| crystal | symmetry | method | result |
|---|---|---|---|
| Ag2BeSiSe4 | I-4 | r²SCAN | average Bader volume per Ag atom 22.5 Å^3; average Bader volume per Be atom 2.4 Å^3; average Bader volume per Si atom 8.7 Å^3; average Bader volume per Se atom 30.7 Å^3 |
| tin(IV) fluoride (SnF4) | Cmmm | r2SCAN+rVV10 | average Bader volume per Sn atom 9.7 Å^3; average Bader volume per F atom 13.3 Å^3 |
| intermetallic ScVPd6 | P4/mmm | r²SCAN | average Bader volume per Sc atom 9.8 Å^3; average Bader volume per V atom 10.2 Å^3; average Bader volume per Pd atom 16.8 Å^3 |
| Ba2RhZn6 | P-3m1 | r²SCAN | average Bader volume per Ba atom 27.8 Å^3; average Bader volume per Rh atom 24.3 Å^3; average Bader volume per Zn atom 21.7 Å^3 |
| intermetallic ScZrZn17 | R3m | r²SCAN | average Bader volume per Sc atom 12.8 Å^3; average Bader volume per Zr atom 16.7 Å^3; average Bader volume per Zn atom 14.8 Å^3 |
| strontium beryllium tin oxide (Sr2Be2SnO6) | R-3m | r²SCAN | average Bader volume per Sr atom 16.5 Å^3; average Bader volume per Be atom 1.5 Å^3; average Bader volume per Sn atom 9.6 Å^3; average Bader volume per O atom 14.7 Å^3 |
| Cs2SnP2Se6 | P2_1/c | r2SCAN+rVV10 | average Bader volume per Cs atom 39.4 Å^3; average Bader volume per Sn atom 29.3 Å^3; average Bader volume per P atom 14.6 Å^3; average Bader volume per Se atom 36.9 Å^3 |
| CaMoSiO5 | C2/c | r2SCAN+U | average Bader volume per Ca atom 12.2 Å^3; average Bader volume per Mo atom 10.5 Å^3; average Bader volume per Si atom 2.8 Å^3; average Bader volume per O atom 14.3 Å^3 |
| Ag3Zn6Al | P21/m | r²SCAN | average Bader volume per Ag atom 18.0 Å^3; average Bader volume per Zn atom 14.1 Å^3; average Bader volume per Al atom 12.6 Å^3 |
| sodium protactinium zirconium selenide (Na2Pa2ZrSe6) | C2/m | r2SCAN+rVV10 | average Bader volume per Na atom 9.4 Å^3; average Bader volume per Pa atom 21.4 Å^3; average Bader volume per Zr atom 15.4 Å^3; average Bader volume per Se atom 35.5 Å^3 |
| intermetallic RhPdZnSn | I-4m2 | r²SCAN | average Bader volume per Rh atom 17.5 Å^3; average Bader volume per Pd atom 16.8 Å^3; average Bader volume per Zn atom 11.6 Å^3; average Bader volume per Sn atom 15.8 Å^3 |
| lithium silver calcium chloride (LiAgCaCl4) | Imma | r²SCAN | average Bader volume per Li atom 3.8 Å^3; average Bader volume per Ag atom 23.9 Å^3; average Bader volume per Ca atom 13.0 Å^3; average Bader volume per Cl atom 31.8 Å^3 |